First-principles data

AgAl₂CuTe₄ (space group I4̄, #82), antisite aluminum on the copper sublattice, growth conditions most conducive to defect formation by r²SCAN+rVV10 with HSE06 band edges -> formation energy with Fermi level at valence band top (charge +2) -0.31 eV, formation energy with Fermi level at valence band top (charge 0) 2.01 eV, formation energy with Fermi level at valence band top (charge -1) 4.29 eV, formation energy with Fermi level at valence band top (charge -2) 6.16 eV, formation energy with Fermi level at valence band top (charge -3) 8.60 eV, formation energy with Fermi level at valence band top (charge -4) 11.09 eV
AgAu₂Sn (space group P4/mmm, #123) by TM -> computed band gap 0.0 eV
CaLaPd2 (space group P4/mmm) by r²SCAN -> formation energy -0.7 eV/atom
orthorhombic CsPbBr₃(010) covered by RbErO₂(101̄4) by r²SCAN+rVV10 -> work of separation 0.644 J/m², shortest distance across 2.23 Å, interface dipole -1.85 eV
Fe₂KLiP₂ (space group P4mm, #99) by r²SCAN -> plasma frequency 0.89 eV, rms Fermi velocity 2.40 ×10⁵ m/s, resistivity times mean free path 155 ×10⁻¹⁶ Ω m², lowest plasma frequency 0.73 eV, highest plasma frequency 0.95 eV, resistivity times mean free path along best axis 134 ×10⁻¹⁶ Ω m²
GeNi₂Pd₂Si (space group P4mm, #99) by r²SCAN -> volume 13 Å³/atom
SbSn₆Ti₁₀ (space group P3̄1m, #162) by r²SCAN -> states at Fermi level with spin-orbit coupling 0.56 per eV per atom
(010) enargite-type Cu₃PSe₄ surface, outermost layer Cu₂Se₂, subsurface PSe, from the bulk band edges by r²SCAN -> surface electron affinity 4.5 eV
B₂CeOs₂ (space group Fddd, #70), boron vacancy migration, path: the easiest that leads in all three directions by r²SCAN on a learned potential's paths -> migration barrier in all three directions 4.00 eV
BiIr₂O₆ (space group P3̄1m, #162) by optPBE-vdW (remark: not the ground state) -> density of states within about 0.4 eV of the Fermi level 0.634 states/eV per atom, spin polarisation near the Fermi level -18.38 %, largest spin moment on one atom 0.603 μB
CuLuO₂ (space group P6₃/mmc, #194) by r²SCAN (remark: without LO-TO splitting) -> highest zone-center phonon 743 cm-1
PtRhTaTi (space group I4̄m2, #119) by r²SCAN -> reflectance (450 nm) 54 %, reflectance (550 nm) 59 %, reflectance (633 nm) 55 %, reflectance (650 nm) 54 %